DFT results

compound  space group  functional  remark  result
spinel LiTi2O4  -  RPBE  -  net magnetisation 0.00 μB per formula unit
GeSe2  Ibam, no. 72  rev-vdW-DF2  -  net magnetisation 0.00 μB per formula unit
Mn9CdZn2O16  C2, no. 5  PBE+U  another spin order may be lower  net moment 5.01 μB/formula unit
Rh4Ni  R-3m, no. 166  DFT-r2SCAN  -  magnetic moment 1.14 μB per formula unit
Bi2Ge2Te3Se2  P-3m1, no. 164  r²SCAN+D4  -  total magnetic moment per formula unit 0.00 μB
Na3Fe2O4  Cmcm  PBE+U  another spin order may be lower  magnetic moment 1.00 μB/formula unit
InAl7Sb8  F-43m  r²SCAN+rVV10  -  net moment per formula unit 0.00 μB
SnI2·2H2O  I-4m2, no. 119  rev-vdW-DF2  -  net magnetisation 0.00 μB per formula unit
Cr23C6  Fm-3m  DFT (LDA)  -  total spin moment 0.00 μB per formula unit
rutile-type FeF2  -  r²SCAN+U  -  net magnetic moment 0.00 μB per formula unit
Mn2Fe4PdNi5  Pmm2  DFT-r2SCAN  doubtful: it relaxed to a cell whose proportions differ from the given one's by over 8%; another spin order may be lower  net magnetic moment 23.42 μB per formula unit
MnFeAl  Fmm2  DFT-r2SCAN  doubtful: it relaxed to a cell whose proportions differ from the given one's by over 8%  net magnetisation 0.11 μB per formula unit